Within r2SCAN, Ni9Mn2As in P4/mmm is found to have a C11 of 266 GPa, a C12 of 154 GPa, a C13 of 150 GPa, a C33 of 263 GPa, a C44 of 120 GPa and a C66 of 127 GPa.
NaNpCl4 in Imma was studied in r2SCAN+rVV10, where its net magnetization equals 0.0 μB/atom.
Within r2SCAN, Zr4CBi2N in P-3m1 is found to have a small-sphere absorption in water over the 400–700 nm range of 16 μm²/μm³ and a small-sphere absorption in water over the 700–1350 nm range of 5.3 μm²/μm³.
MoP in P-6m2 (+2.25% shear strain between [11-20] and [1-100]) was studied in AM05, where its density of states within about 0.2 eV of the Fermi energy equals 0.383 states/eV per atom, its mean Fermi velocity ⟨vF⟩ equals 6.311 10⁵ m/s, its direction-averaged Drude plasma frequency equals 5.583 eV, its (ρλ)_avg over directions equals 11.01 10⁻¹⁶ Ω m², its elastic strain energy equals 2.594 meV per atom and its stress in shear equals 2.621 GPa.
Within r2SCAN+U, krausite (KFe(SO4)2·H2O) is found to have a net magnetization of 0.0 μB/atom.
Within r2SCAN+U, CrNa2H2F8 in C2/m is found to have a constant-volume specific heat capacity at 298 K of 0.965 J/(g K).
Within HSE06, a pair made of a B-for-C substitution and Si on the C site in 4H-SiC in P6_3mc (remark: at or just beyond a band edge in HSE06) is found to have a trap level Et − Ev (2+/+) of -0.06 eV and a trap depth Ec − Et (2+/+) of 3.20 eV.
WTaB3 in Cmcm was studied in r2SCAN, where its N_5d(EF) of Ta in states/(eV·Ta atom) equals 0.41, its N_5d(EF) of W in states/(eV·W atom) equals 0.65 and its N_2p(EF) of B in states/(eV·B atom) equals 0.073.
Within r2SCAN+SOC, SnCuSbSe3 in P2_1/m (remark: The undoped crystal's own electrons and holes change the coefficient by 10 μV/K or more up to 10¹⁹ per cm³ at 600 K and up to 10²⁰ at 900 K, and the second set's often at heavier doping and lower temperature too. Those values, of which some even have their sign reversed, hang on the gap, and on giving electrons and holes the same relaxation time. r2SCAN usually makes a gap too narrow. HSE06 gives these bands a gap of 0.66 eV) is found to have a σ/τ (undoped, 300 K) of 0.0015 ×10¹⁸ per Ω m s, a σ/τ (undoped, 600 K) of 0.27 ×10¹⁸ per Ω m s and a σ/τ (undoped, 900 K) of 1.8 ×10¹⁸ per Ω m s.
CoCaN in P4_2/mmc was studied in r2SCAN, where its basal-plane hole effective mass equals 0.26 mₑ and its hole effective mass along c equals 0.056 mₑ.
Within r2SCAN+U+rVV10, V2Cs3Cl9 in P6_3/mmc is found to have a C11 of 30.9 GPa, a C12 of 12.4 GPa, a C13 of 7.5 GPa, a C33 of 32.9 GPa and a C44 of 6.4 GPa.
Y2SnTe4 in C2/m was studied in r2SCAN+rVV10, where its bulk modulus divided by modulus of rigidity equals 1.93, its longitudinal sound velocity vL equals 3.31 km/s, its S-wave velocity VS equals 1.83 km/s, its average sound velocity equals 2.04 km/s, its θD equals 186 K and its minimum phonon thermal conductivity equals 0.36 W/(m·K).
CoVB3 in Cmcm was studied in r2SCAN, where its occupation n_3d per V atom equals 3.9, its DOS-weighted average of E − EF over occupied V 3d states equals -3.37 eV, its occupation n_3d per Co atom equals 7.8, its DOS-weighted average of E − EF over occupied Co 3d states equals -2.51 eV, its occupation n_2p per B atom equals 2.6 and its DOS-weighted average of E − EF over occupied B 2p states equals -6.05 eV.
Pu3YO8 in R-3m was studied in r2SCAN+U, where its interband part of Im ε(ω) at a photon energy of 3 eV equals 2.3 and its interband part of Im ε(ω) at a photon energy of 5 eV equals 3.6.
Zn3Cu2Y in P6/mmm was studied in r2SCAN, where its bulk modulus B equals 105 GPa.
PtRbO2 in Cmcm was studied in r2SCAN, where its volume per atom equals 22 A^3/atom.
RhMnMoSi in F-43m was studied in r2SCAN+SOC, where its Mo orbital moment for magnetization along the a axis equals 0.007 Bohr magnetons, its Mn orbital moment for magnetization along the a axis equals 0.017 Bohr magnetons and its Rh orbital moment for magnetization along the a axis equals -0.005 Bohr magnetons.
CrHgBr3 in R-3 was studied in HSE06, where its highest Cr on-site moment magnitude within atom-centered spheres equals 2.94 Bohr magnetons.
Within HSE06, a ZnB2O4(010) slab in C2/c (terminated by 2 O over Zn and 2 B, from the bulk band edges) is found to have a surface ionization energy of 9.1 eV.
CuPdSr2 in R3m was studied in r2SCAN, where its bulk modulus B equals 26 GPa.
Within r2SCAN, Mn2ScBC in Cmcm is found to have a D_calc of 5.42 g/cm³, a ΔE vs. competing phases of 43 meV per atom, an E_coh per atom of 5.27 eV/atom and a total DOS at the Fermi energy of 0.41 per eV per atom.
Within r2SCAN, HfMn6Ge6 in P6/mmm is found to have a high-frequency edge of the phonon DOS of 359 cm^-1, an arithmetic mean of the phonon frequencies of 198 cm^-1, a Debye temperature from the mean phonon frequency of 379 K, a widest gap in the phonon density of states of 0 cm^-1, a zero-point energy correction of 36.8 meV per atom and a constant-volume specific heat capacity at 298 K of 0.316 J/(g K).
GaIn2Pt2PdZr3 in Amm2 was studied in r2SCAN, where its occupation n_4p per Ga atom equals 2.4 and its DOS-weighted average of E − EF over occupied Ga 4p states equals -3.35 eV.
Within r2SCAN+SOC, Y3SbO7 in P-1 is found to have a magnitude of the valence-band spin splitting of 0.00 meV, a valence-band spin-splitting constant of 0.00 eV Å, a spin-splitting energy ΔE (CB) of 0.00 meV and a linear spin-splitting coefficient of the conduction band of 0.00 eV Å.